compound & symmetry & theory & enthalpy of formation [eV atom⁻¹] \\
\hline
Cu1 Ga2 Pd1 Y1 & I-4m2 & r2SCAN & -0.6 \\
Cu1 Ga2 Pt2 & P-3m1 & rev-vdW-DF2 & -0.4 \\